Calculated properties

YAu2 intermetallic (I4/mmm) was studied in r2SCAN+rVV10, where its modulus of elasticity in shear equals 42.6 GPa and its modulus of elasticity in tension equals 114 GPa.

barium bismuth nickel oxide (Ba4Bi3NiO12) (Im-3m) was studied in r2SCAN+U, where its Vzz(Ba) equals -5.17 ×10²¹ V/m², its EFG asymmetry parameter η at the Ba site equals 0.00, its modulus of the barium nuclear quadrupole coupling e²Qq/h equals 29.5 MHz, its highest ν_NQR(Ba) equals 14.7 MHz, its Vzz(Bi) equals -23.0 ×10²¹ V/m² and its EFG asymmetry parameter η at the Bi site equals 0.00.

Within r2SCAN, Ba8SrAu5 (C2/m) is found to have a magnetic moment per atom of 0.02 μB per atom.

Within r2SCAN+rVV10, rocksalt CsF (Fm-3m) is found to have a ρ of 4.79 g/cm^3, a ΔE vs. competing phases of -359 meV per atom and an energy of cohesion of 3.75 eV per atom. Measurements on it find a density of 4.64 g/cm³ (single crystal) and a cohesive energy of 3.6 eV per atom (from formation heats).

SnPbCd2SeTe3 (Pm) was studied in PBEsol, where its average volume per atom equals 33.0 Å³ per atom.

Within r2SCAN, titanium copper indium nitride (Ti4CuInN2) (P-6m2) is found to have a bare Drude plasma energy of 3.10 eV, a minimum unscreened plasma energy over polarizations of 2.22 eV, a lowest-energy plasmon of 14.79 eV, a solar absorptance of an opaque sample of 45 %, a visible light transmission (VLT) through a 10 nm film of 23 % and a hyperbolic spectral bandwidth Δ(ħω) of 0.00 eV.

magnesium iridium zinc silicide (Mg2Ir5ZnSi2) (P4/mbm) was studied in r2SCAN, where its single-crystal elastic constant C11 equals 288 GPa, its single-crystal elastic constant C12 equals 134 GPa, its single-crystal elastic constant C13 equals 186 GPa, its single-crystal elastic constant C33 equals 236 GPa, its single-crystal elastic constant C44 equals 106 GPa and its single-crystal elastic constant C66 equals 104 GPa.

strontium magnesium palladium germanide (SrMgPdGe2) (I-4m2) was studied in r2SCAN, where its bare Drude plasma energy equals 4.32 eV, its minimum unscreened plasma energy over polarizations equals 4.09 eV, its lowest-energy plasmon equals 13.82 eV, its solar absorptance of an opaque sample equals 49 %, its visible light transmission (VLT) through a 10 nm film equals 35 % and its hyperbolic spectral bandwidth Δ(ħω) equals 0.00 eV.